Simulation summary

We ran r²SCAN on AlSbO4 (I41md) (at 300 K) and found that its median mean free path of heat-carrying phonons is 84 nm, its median v$_g$ (heat carriers) is 4.2 km s⁻¹ and its median lifetime of the phonons responsible for heat conduction is 17 ps. When K2BeO2 (P21/c) (at 300 K) is calculated with r²SCAN, the median mean free path of heat-carrying phonons is 3.6 nm, the median v$_g$ (heat carriers) is 2.2 km s⁻¹ and the median lifetime of the phonons responsible for heat conduction is 1.6 ps. We ran r²SCAN on shandite-type Co$_3$InSnS$_2$ (at 300 K) and found that its median mean free path of heat-carrying phonons is 13 nm, its median v$_g$ (heat carriers) is 2.3 km s⁻¹ and its median lifetime of the phonons responsible for heat conduction is 6.0 ps. When orthorhombic manganese cobalt germanide Mn$_2$CoGe (Imm2, #44) (at 600 K) is calculated with r²SCAN, the median mean free path of heat-carrying phonons is 3.4 nm, the median v$_g$ (heat carriers) is 2.7 km s⁻¹ and the median lifetime of the phonons responsible for heat conduction is 1.2 ps. When Y2Cu2O5 (C2/m) (at 300 K) is calculated with r²SCAN, the median mean free path of heat-carrying phonons is 14 nm, the median v$_g$ (heat carriers) is 3.5 km s⁻¹ and the median lifetime of the phonons responsible for heat conduction is 3.3 ps. When TiNiSi-type MnCoGe (at 600 K) is calculated with r²SCAN, the median mean free path of heat-carrying phonons is 8.7 nm, the median v$_g$ (heat carriers) is 2.4 km s⁻¹ and the median lifetime of the phonons responsible for heat conduction is 3.5 ps. When Zn2TeSe (I-42d) (at 300 K) is calculated with r²SCAN+rVV10, the median mean free path of heat-carrying phonons is 120 nm, the median v$_g$ (heat carriers) is 2.1 km s⁻¹ and the median lifetime of the phonons responsible for heat conduction is 57 ps. We ran r²SCAN+rVV10 on orthorhombic BaIBr (Pnma, #62) (at 300 K) and found that its median mean free path of heat-carrying phonons is 10 nm, its median v$_g$ (heat carriers) is 1.5 km s⁻¹ and its median lifetime of the phonons responsible for heat conduction is 6.3 ps. We ran r²SCAN on güggenite (Cu$_2$MgO$_3$) (at 600 K) and found that its median mean free path of heat-carrying phonons is 32 nm, its median v$_g$ (heat carriers) is 3.4 km s⁻¹ and its median lifetime of the phonons responsible for heat conduction is 9.5 ps. When Zr2Pd2InBi (I-42d) (at 300 K) is calculated with r²SCAN, the median mean free path of heat-carrying phonons is 100 nm, the median v$_g$ (heat carriers) is 2.3 km s⁻¹ and the median lifetime of the phonons responsible for heat conduction is 34 ps. We ran r²SCAN on monoclinic calcium hafnium zirconium oxide Ca$_2$HfZrO$_6$ (P2$_1$/c, #14) (at 600 K) and found that its median mean free path of heat-carrying phonons is 16 nm, its median v$_g$ (heat carriers) is 3.4 km s⁻¹ and its median lifetime of the phonons responsible for heat conduction is 3.6 ps. We ran r²SCAN+U on cubic barium yttrium iron oxide Ba$_2$YFeO$_6$ (Fm$\bar{3}$m, #225) (at 600 K) and found that its median mean free path of heat-carrying phonons is 15 nm, its median v$_g$ (heat carriers) is 2.9 km s⁻¹ and its median lifetime of the phonons responsible for heat conduction is 5.0 ps. We ran r²SCAN on tetragonal strontium zinc tungsten nitride SrZn$_2$WN$_4$ (I$\bar{4}$2m, #121) (at 300 K) and found that its median mean free path of heat-carrying phonons is 42 nm, its median v$_g$ (heat carriers) is 2.7 km s⁻¹ and its median lifetime of the phonons responsible for heat conduction is 13 ps. When LuAsO4 (I41/amd) (at 600 K) is calculated with r²SCAN, the median mean free path of heat-carrying phonons is 23 nm, the median v$_g$ (heat carriers) is 3.1 km s⁻¹ and the median lifetime of the phonons responsible for heat conduction is 7.2 ps. When GeSi (C2/m) (at 600 K) is calculated with r²SCAN, the median mean free path of heat-carrying phonons is 270 nm, the median v$_g$ (heat carriers) is 3.3 km s⁻¹ and the median lifetime of the phonons responsible for heat conduction is 68 ps. We ran r²SCAN on tetragonal intermetallic Mn$_7$Pd$_9$ (I4/mmm, #139) (at 300 K) and found that its median mean free path of heat-carrying phonons is 19 nm, its median v$_g$ (heat carriers) is 2.6 km s⁻¹ and its median lifetime of the phonons responsible for heat conduction is 6.5 ps.